First-principles data

Q: What does SevenNet-l3i5 (machine-learned potential) give for In6Ga2PtO8 (Fm-3m)?
A: The unit cell volume is 1050 Å³, the number of formula units Z is 4 and the volume per atom is 15.44 Å³.

Task: estimate the DFT-r2SCAN result for Li2CaPH (Cmcm).
Answer: cell volume V (Z = 4) 297.4 Å³

Task: estimate the r²SCAN+rVV10 result for C10H14N8NiO2 (C2/m).
Answer: cell volume (70 atoms) 698.6 Å³

Task: estimate the DFT (LDA) result for Te<sub>2</sub>AsPS (C2/m).
Answer: volume of the unit cell 463.3 Å³, number of atoms in the cell 20 and volume per atom 23.17 Å³

Q: What does PET-MAD-S 1.6 (machine-learned potential) give for Nb<sub>3</sub>WAl<sub>2</sub>C<sub>2</sub> (P3m1)?
A: The cell volume is 113.6 Å³, the number of formula units Z is 1 and the volume per atom is 14.19 Å³.

Task: estimate the DFT-r2SCAN result for Pd<sub>13</sub>Te<sub>2</sub> (P-1).
Answer: volume of the unit cell (Z = 1) 237.8 Å³ and volume per atom 15.85 Å³

Task: estimate the DFT-PBEsol result for Zr<sub>2</sub>WAu (P4/mmm).
Answer: unit cell volume (4 atoms) 75.06 Å³

Q: What does MACE-MPA-0 (machine-learned potential) give for HfSnSi2O8 (Immm)?
A: The volume of the conventional unit cell is 245.1 Å³ and the number of formula units Z is 2.

Q: What does r²SCAN+rVV10 give for KAuMoO<sub>4</sub> (Cmcm)?
A: The unit cell volume (28 atoms) is 535.1 Å³ and the volume per atom is 19.11 Å³.

Q: What does MACE-MPA-0 (machine-learned potential) give for Mg<sub>3</sub>ZnO<sub>4</sub> (Pm)?
A: The volume of the conventional unit cell is 97.42 Å³ and the number of formula units Z is 1.

Task: estimate the r²SCAN+rVV10 result for PdIn2 (Fm-3m).
Answer: volume of the unit cell 257.4 Å³ and number of atoms in the cell 12

Task: estimate the DFT-r2SCAN result for YPaO4 (I41/amd).
Answer: unit cell volume (24 atoms) 308.6 Å³

Q: What does revPBE+D3 give for TbFeO3 (Pnma)?
A: The unit cell volume (Z = 4) is 227.2 Å³ and the volume per atom is 11.36 Å³.

Task: estimate the DFT (LDA) result for FeB<sub>4</sub> (iron tetraboride) (Pnnm).
Answer: cell volume (Z = 2) 68.83 Å³

Task: estimate the r²SCAN+rVV10 result for Ti2ZrSe5Te (P3m1).
Answer: cell volume V (9 atoms) 218.3 Å³

Q: What does r²SCAN+U give for LiNiO4Sb (P4_122)?
A: The volume of the unit cell (28 atoms) is 312.2 Å³.

Task: estimate the PET-OMat-S (machine-learned potential) result for Mg<sub>2</sub>ZnHgS<sub>4</sub> (P-42m).
Answer: conventional cell volume 185.8 Å³ and number of atoms in the cell 8

Task: estimate the r²SCAN+U result for Sr<sub>3</sub>CaMnO<sub>5</sub> (C2/m).
Answer: unit cell volume 606.0 Å³ and number of formula units Z 4

Q: What does DFT-PBEsol give for ScB<sub>2</sub>C<sub>2</sub> (I4/mcm)?
A: The volume of the conventional unit cell is 177.5 Å³, the number of formula units Z is 4 and the volume per atom is 8.877 Å³.

Task: estimate the DFT-r2SCAN result for Ga<sub>7</sub>C (P2/m).
Answer: unit cell volume 1213 Å³ and number of formula units Z 8

Task: estimate the DFT-PBEsol result for Ir2Ni2GeSi3 (Pm).
Answer: volume of the unit cell 108.2 Å³, number of formula units Z 1 and volume per atom 13.52 Å³

Q: What does optB86b-vdW give for ZrSSe (P3m1)?
A: The cell volume is 144.8 Å³ and the number of formula units Z is 2.

Task: estimate the DFT-r2SCAN result for Ni4B3 (Pnma).
Answer: volume of the conventional unit cell 229.9 Å³ and number of formula units Z 4

Task: estimate the DFT-r2SCAN result for Ca<sub>8</sub>In<sub>2</sub>Al (Immm).
Answer: unit cell volume 716.3 Å³ and number of formula units Z 2